{"compound": "ScZrTc4", "space_group": "No. 216", "method": "r2SCAN", "logarithmic mean energy of the phonons that couple in r2SCAN [meV]": 12.7, "London penetration depth without defects in r2SCAN [nm]": 60, "coherence length without defects in r2SCAN [nm]": 8, "spread of the superconducting gap over the Fermi surface in r2SCAN [%]": 27, "product of λ and the phonons' mean square energy in r2SCAN [meV²]": 441, "depairing current density without defects [MA/cm²]": 341}
{"compound": "TiRuRhIn", "space_group": "No. 216", "method": "r2SCAN", "logarithmic mean energy of the phonons that couple in r2SCAN [meV]": 19.1, "product of λ and the phonons' mean square energy in r2SCAN [meV²]": 22}
{"compound": "Zr7NbGa4", "space_group": "No. 164", "method": "r2SCAN", "logarithmic mean energy of the phonons that couple in r2SCAN [meV]": 14.6, "London penetration depth without defects in r2SCAN [nm]": 70, "coherence length without defects in r2SCAN [nm]": 348, "spread of the superconducting gap over the Fermi surface in r2SCAN [%]": 54, "product of λ and the phonons' mean square energy in r2SCAN [meV²]": 133}
{"compound": "Nb6SnSb", "space_group": "Pm-3", "method": "r2SCAN", "logarithmic mean energy of the phonons that couple in r2SCAN [meV]": 17.5, "London penetration depth without defects in r2SCAN [nm]": 97, "coherence length without defects in r2SCAN [nm]": 5, "spread of the superconducting gap over the Fermi surface in r2SCAN [%]": 23, "product of λ and the phonons' mean square energy in r2SCAN [meV²]": 539}